DFT results

When Cd3ZnHgSe3Te2 (Cm) is calculated with N12, the cell volume is 592.4 Å³ and the number of formula units Z is 2.
When trigonal ordered GaSe0.5S0.5 (No. 164) is calculated with PBE+D3(BJ), the cell volume is 183.6 Å³, the number of atoms in the cell is 8 and the volume per atom is 22.96 Å³.
When MgAs2O6 (P-31m) is calculated with r2SCAN+D3(BJ)-ATM, the cell volume (9 atoms) is 88.87 Å³.
We ran MACE-MPA-0 (machine-learned potential) on Hf2GeSiO8 (I-4) and found that its cell volume is 246.1 Å³, its number of atoms in the cell is 24 and its volume per atom is 10.25 Å³.
When wurtzite cadmium monosulfide is calculated with PET-OMat-S (machine-learned potential), the cell volume (4 atoms) is 104.7 Å³.
We ran r2SCAN+rVV10 on rhombohedral Rb2Pb2O3 (No. 155) and found that its cell volume (hexagonal axes, 21 atoms) is 500.0 Å³ and its volume per atom is 23.81 Å³.
When triclinic Ag2Ta2Se5 (No. 1) is calculated with r2SCAN+rVV10, the cell volume (18 atoms) is 406.3 Å³.
When orthorhombic NaAgS (No. 62) is calculated with PBE, the cell volume is 291.7 Å³, the number of atoms in the cell is 12 and the volume per atom is 24.31 Å³.
We ran r²SCAN on PdNiSn (P4/nmm) and found that its cell volume (6 atoms) is 95.37 Å³.
When rhombohedral zirconium(IV) telluride (No. 166) is calculated with rev-vdW-DF2, the cell volume (hexagonal axes, Z = 6) is 546.8 Å³.
We ran r2SCAN+rVV10 on orthorhombic aluminum oxide bromide (No. 29) and found that its cell volume is 238.7 Å³ and its number of formula units Z is 4.
When rhombohedral Sc2IrNi3 (No. 166) is calculated with SevenNet-0 (machine-learned potential), the cell volume (hexagonal axes) is 260.5 Å³ and the number of formula units Z is 3.